Calculated properties

* rhombohedral CdSbSe3 [R-3, No. 148]: r²SCAN+D3(BJ) volume of the conventional unit cell (hexagonal axes) 828.2 Å³, number of atoms in the cell 30, volume per atom 27.61 Å³
* orthorhombic Sr3Mg8Zn3 [Immm, No. 71]: r2SCAN conventional cell volume (28 atoms) 754.0 Å³